Computed values

formula & symmetry & method & result \\
\hline
RhCo$_5$O$_8$ & R$\bar{3}$m & r2SCAN+U & average frequency weighted by the Co partial VDOS 294 cm^-1; average frequency weighted by the Rh partial VDOS 274 cm^-1; average frequency weighted by the O partial VDOS 521 cm^-1 \\
Al$_2$S$_3$ & R$\bar{3}$c & r2SCAN & average frequency weighted by the Al partial VDOS 279 cm^-1; average frequency weighted by the S partial VDOS 277 cm^-1 \\
Zn$_2$P$_2$Se$_6$ & R$\bar{3}$ & r2SCAN+rVV10 & average frequency weighted by the Zn partial VDOS 99 cm^-1; average frequency weighted by the P partial VDOS 378 cm^-1; average frequency weighted by the Se partial VDOS 141 cm^-1 \\
Al$_{20}$Cr$_2$Ca & Fd$\bar{3}$m & r2SCAN & average frequency weighted by the Ca partial VDOS 192 cm^-1; average frequency weighted by the Cr partial VDOS 232 cm^-1; average frequency weighted by the Al partial VDOS 240 cm^-1 \\
CuBiSrSe$_3$ & P2$_1$/m & r2SCAN+rVV10 & average frequency weighted by the Sr partial VDOS 105 cm^-1; average frequency weighted by the Bi partial VDOS 76 cm^-1; average frequency weighted by the Cu partial VDOS 99 cm^-1; average frequency weighted by the Se partial VDOS 127 cm^-1 \\
TiC2N6H12F6 & C2/m & r2SCAN+rVV10 & average frequency weighted by the Ti partial VDOS 355 cm^-1; average frequency weighted by the C partial VDOS 1011 cm^-1; average frequency weighted by the N partial VDOS 658 cm^-1; average frequency weighted by the H partial VDOS 1720 cm^-1; average frequency weighted by the F partial VDOS 278 cm^-1 \\
Mo$_3$Sb$_7$ & Im$\bar{3}$m & r2SCAN & average frequency weighted by the Mo partial VDOS 192 cm^-1; average frequency weighted by the Sb partial VDOS 117 cm^-1 \\
Ru$_3$TiO$_8$ & Immm & r2SCAN & average frequency weighted by the Ti partial VDOS 231 cm^-1; average frequency weighted by the Ru partial VDOS 249 cm^-1; average frequency weighted by the O partial VDOS 466 cm^-1 \\